Calculated properties

BaSr3Ti4O12 in I4mm, O 1s core level, reference: IrO2, in space group 136 / r²SCAN / binding energy from the valence band top: 527.78 eV / binding energy shift: -2.22 eV / initial state part of the shift: -3.36 eV / screening part of the shift: 1.14 eV